Simulation summary

1. PuIrGe2 in Immm: r²SCAN total magnetic moment per atom 0.00 μB/atom
2. orthorhombic Pa2GdO6 in Immm: r²SCAN total magnetic moment per atom 0.67 μB/atom